LaAg2Al3 (space group P6/mmm, #191) was studied in r²SCAN, where its energy above hull equals 0.0 meV/atom, its cohesive energy equals 3.82 eV/atom, its states at Fermi level equals 0.29 per eV per atom, its unenhanced Sommerfeld coefficient equals 4.08 mJ/(mol K²) and its density equals 6.07 g/cm³.
Within r²SCAN, Ti5ZnAl4 (space group P4/mmm) is found to have an energy above hull of 0.0 meV/atom, a cohesive energy of 4.34 eV/atom, a states at Fermi level of 0.61 per eV per atom, an unenhanced Sommerfeld coefficient of 14.5 mJ/(mol K²) and a density of 4.29 g/cm³.
LaGa2Sn (space group P4/mmm, #123) was studied in r²SCAN, where its energy above hull equals 132 meV/atom, its cohesive energy equals 3.73 eV/atom, its states at Fermi level equals 0.56 per eV per atom, its unenhanced Sommerfeld coefficient equals 5.28 mJ/(mol K²), its density equals 6.91 g/cm³ and its formation energy with spin-orbit coupling equals -0.514 eV/atom.
Within PBEsol+DMFT, Co3CuO (space group Pm-3m, #221) is found to have an electronic heat capacity coefficient γ of 152.85 mJ/(mol K²).
Within PBEsol+DMFT, In3Ag2Co2Sb3 (space group P3m1, #156) is found to have an electronic heat capacity coefficient γ of 15.29 mJ/(mol K²).
Within PBEsol+DMFT, niobium diboride (NbB2) (space group P63/mmc, #194) is found to have an electronic heat capacity coefficient γ of 0.687 mJ/(mol K²). In experiments on NbB2 (P6/mmm), the Sommerfeld coefficient is 2.361 mJ/(mol K²).
Within PBEsol+DMFT, MoWVSnS8 (space group Cm, #8) is found to have an electronic heat capacity coefficient γ of 30.98 mJ/(mol K²).
AgCd2GaS4 (space group I-42m, #121) was studied in r²SCAN, where its isochoric heat capacity (50 K) equals 68.0 J/(mol K), its isochoric heat capacity (100 K) equals 117.6 J/(mol K), its isochoric heat capacity (200 K) equals 167.2 J/(mol K), its isochoric heat capacity (298 K) equals 183.2 J/(mol K), its isochoric heat capacity (600 K) equals 195.2 J/(mol K) and its isochoric heat capacity (1000 K) equals 197.6 J/(mol K).
Within r²SCAN+U, La3YFe4O12 (space group Pm) is found to have an isochoric heat capacity (50 K) of 60 J/(mol K), an isochoric heat capacity (100 K) of 172 J/(mol K), an isochoric heat capacity (200 K) of 330 J/(mol K), an isochoric heat capacity (298 K) of 404 J/(mol K), an isochoric heat capacity (600 K) of 472 J/(mol K) and an isochoric heat capacity (1000 K) of 488 J/(mol K).
Sr2Zn2O2SeS (space group P3m1, #156) was studied in r²SCAN, where its isochoric heat capacity (50 K) equals 52.8 J/(mol K), its isochoric heat capacity (100 K) equals 109.6 J/(mol K), its isochoric heat capacity (200 K) equals 160.0 J/(mol K), its isochoric heat capacity (298 K) equals 178.4 J/(mol K), its isochoric heat capacity (600 K) equals 193.6 J/(mol K) and its isochoric heat capacity (1000 K) equals 197.6 J/(mol K).
TaNbInC (space group P-3m1, #164) was studied in PBEsol+DMFT, where its electronic heat capacity coefficient γ equals 3.880 mJ/(mol K²).
Within r²SCAN, Mo3SnN (space group Pm-3m, #221) is found to have an energy above hull of 131 meV/atom, a cohesive energy of 5.08 eV/atom, a states at Fermi level of 0.53 per eV per atom, an unenhanced Sommerfeld coefficient of 6.25 mJ/(mol K²), a density of 9.67 g/cm³ and a formation energy with spin-orbit coupling of -0.085 eV/atom.